Simulation summary

crystal	symmetry	functional	result	experimental value
Mg2Cd3S5	I-4m2	DFT (PBEsol)	min. optical phonon freq. at Γ (imag. as negative) 44.40 1/cm; mean coefficient of linear thermal expansion at T = 300 K 2.530 ppm/°C; average Grüneisen parameter at 300 K 0.289; CP(T = 300 K) 226.8 J/(mol K); entropy at 298.15 K 328.7 J/(mol K)	-
MgSnPAs	I212121	r2SCAN meta-GGA	min. optical phonon freq. at Γ (imag. as negative) 79.18 1/cm; mean coefficient of linear thermal expansion at T = 300 K 4.315 ppm/°C; average Grüneisen parameter at 300 K 0.525; CP(T = 300 K) 90.96 J/(mol K); entropy at 298.15 K 124.52 J/(mol K)	-
NiMgP	P4/nmm, tetragonal	DFT (PBEsol)	min. optical phonon freq. at Γ (imag. as negative) 136.4 1/cm; mean coefficient of linear thermal expansion at T = 300 K 14.23 ppm/°C; linear thermal expansivity normal to the c-axis at 300 K 15.78 ppm/°C; c-axis coefficient of thermal expansion (CTE) at 300 K 11.12 ppm/°C; average Grüneisen parameter at 300 K 1.788; CP(T = 300 K) 69.87 J/(mol K)	-
C15 Cr2Ta	-	r2SCAN meta-GGA	min. optical phonon freq. at Γ (imag. as negative) 155.1 1/cm; mean coefficient of linear thermal expansion at T = 300 K 5.494 ppm/°C; average Grüneisen parameter at 300 K 1.520; CP(T = 300 K) 70.68 J/(mol K); entropy at 298.15 K 86.04 J/(mol K)	standard entropy = 88.1 J/(mol K) (cubic, 298 K); Cr2Ta (phase not stated): heat capacity = 17.34 cal/(mol K) (298 K)
CaMgSi	P4/nmm	r2SCAN meta-GGA	min. optical phonon freq. at Γ (imag. as negative) 142.3 1/cm; mean coefficient of linear thermal expansion at T = 300 K 14.61 ppm/°C; linear thermal expansivity normal to the c-axis at 300 K 15.94 ppm/°C; c-axis coefficient of thermal expansion (CTE) at 300 K 11.95 ppm/°C; average Grüneisen parameter at 300 K 1.401; CP(T = 300 K) 69.99 J/(mol K)	-
HfTe4	P4/mcc, tetragonal	r2SCAN meta-GGA	min. optical phonon freq. at Γ (imag. as negative) 58.84 1/cm; mean coefficient of linear thermal expansion at T = 300 K 12.10 ppm/°C; average Grüneisen parameter at 300 K 0.866; CP(T = 300 K) 123.60 J/(mol K); entropy at 298.15 K 221.00 J/(mol K)	-
Ta2MoSi6	C222	PET-OMAD-S (machine-learned potential)	min. optical phonon freq. at Γ (imag. as negative) 129.3 1/cm; mean coefficient of linear thermal expansion at T = 300 K 7.906 ppm/°C; average Grüneisen parameter at 300 K 1.680; CP(T = 300 K) 197.91 J/(mol K); entropy at 298.15 K 207.63 J/(mol K)	-
Ba2OTe	P4/nmm	r2SCAN meta-GGA	min. optical phonon freq. at Γ (imag. as negative) 36.53 1/cm; mean coefficient of linear thermal expansion at T = 300 K 14.40 ppm/°C; linear thermal expansivity normal to the c-axis at 300 K 16.02 ppm/°C; c-axis coefficient of thermal expansion (CTE) at 300 K 11.17 ppm/°C; average Grüneisen parameter at 300 K 1.353; CP(T = 300 K) 96.80 J/(mol K)	-
MgY2In	Fm-3m	r2SCAN meta-GGA	min. optical phonon freq. at Γ (imag. as negative) 127.1 1/cm; mean coefficient of linear thermal expansion at T = 300 K 12.19 ppm/°C; average Grüneisen parameter at 300 K 1.331; CP(T = 300 K) 99.04 J/(mol K); entropy at 298.15 K 157.20 J/(mol K)	-
Al3Co2Ag	P4/mmm, tetragonal	PET-OMAD-S (machine-learned potential)	min. optical phonon freq. at Γ (imag. as negative) 74.59 1/cm; mean coefficient of linear thermal expansion at T = 300 K 13.04 ppm/°C; average Grüneisen parameter at 300 K 1.893; CP(T = 300 K) 135.96 J/(mol K); entropy at 298.15 K 155.40 J/(mol K)	-
PbSiO4	P2/c, monoclinic	DFT (PBEsol)	min. optical phonon freq. at Γ (imag. as negative) 96.44 1/cm; mean coefficient of linear thermal expansion at T = 300 K 6.159 ppm/°C; average Grüneisen parameter at 300 K 1.199; CP(T = 300 K) 106.44 J/(mol K); entropy at 298.15 K 98.04 J/(mol K)	-
Al2CuRh	P4/mmm, tetragonal	DFT (PBEsol)	min. optical phonon freq. at Γ (imag. as negative) 134.6 1/cm; mean coefficient of linear thermal expansion at T = 300 K 12.41 ppm/°C; average Grüneisen parameter at 300 K 2.128; CP(T = 300 K) 93.44 J/(mol K); entropy at 298.15 K 113.24 J/(mol K)	-
LiKS	P4/nmm, tetragonal	PET-OMAD-S (machine-learned potential)	min. optical phonon freq. at Γ (imag. as negative) 108.8 1/cm; mean coefficient of linear thermal expansion at T = 300 K 30.07 ppm/°C; linear thermal expansivity normal to the c-axis at 300 K 28.98 ppm/°C; c-axis coefficient of thermal expansion (CTE) at 300 K 32.24 ppm/°C; average Grüneisen parameter at 300 K 1.462; CP(T = 300 K) 70.62 J/(mol K)	-
chalcopyrite BeGeAs2	-	r2SCAN meta-GGA	min. optical phonon freq. at Γ (imag. as negative) 106.2 1/cm; mean coefficient of linear thermal expansion at T = 300 K 5.854 ppm/°C; average Grüneisen parameter at 300 K 0.761; CP(T = 300 K) 85.48 J/(mol K); entropy at 298.15 K 103.52 J/(mol K)	-
B11 AuTi	-	DFT (PBEsol)	min. optical phonon freq. at Γ (imag. as negative) 105.2 1/cm; mean coefficient of linear thermal expansion at T = 300 K 9.537 ppm/°C; average Grüneisen parameter at 300 K 1.923; CP(T = 300 K) 48.44 J/(mol K); entropy at 298.15 K 70.40 J/(mol K)	-
GaCaN	P4/nmm, tetragonal	r2SCAN meta-GGA	min. optical phonon freq. at Γ (imag. as negative) 83.05 1/cm; mean coefficient of linear thermal expansion at T = 300 K 13.16 ppm/°C; linear thermal expansivity normal to the c-axis at 300 K 16.35 ppm/°C; c-axis coefficient of thermal expansion (CTE) at 300 K 6.777 ppm/°C; average Grüneisen parameter at 300 K 1.468; CP(T = 300 K) 65.19 J/(mol K)	-